r²SCAN run on Y3Pt4Si2 (C2/m) finished: Fermi-level DOS projected onto Y 4d orbitals (per eV per Y atom) = 0.52, Fermi-level DOS projected onto Pt 5d orbitals (per eV per Pt atom) = 0.20, Fermi-level DOS projected onto Si 3p orbitals (per eV per Si atom) = 0.40
r²SCAN run on YScPtAu (P4mm) finished: Fermi-level DOS projected onto Y 4d orbitals (per eV per Y atom) = 0.76, Fermi-level DOS projected onto Sc 3d orbitals (per eV per Sc atom) = 0.72, Fermi-level DOS projected onto Pt 5d orbitals (per eV per Pt atom) = 0.25, Fermi-level DOS projected onto Au 5d orbitals (per eV per Au atom) = 0.099